Simulation summary

Compound; Symmetry; Functional; Remark; Result
PbLu2Se4; Pnma; DFT (r2SCAN); -; total spin moment per formula unit 0.00 μB
K3AuSe2; R-3c; DFT (PBE); -; net moment 0.00 μB/formula unit
BiF3; Pnma; r2SCAN+rVV10; -; total magnetic moment per formula unit 0.00 μB
CaPb(CO3)2; P21/c; DFT (r2SCAN); -; magnetic moment per formula unit 0.00 μB
K2MnU3O12; R-3m; r2SCAN+U; -; net magnetic moment 0.00 μB per formula unit
LiAs; P21/c; r2SCAN+rVV10; -; net magnetic moment 0.00 μB per formula unit
MnGeO3; R32; DFT-LDA; not the ground state; total magnetic moment 4.98 μB per formula unit
Sr3SiO; R-3c; hybrid DFT (HSE06); -; net magnetic moment 0.00 μB per formula unit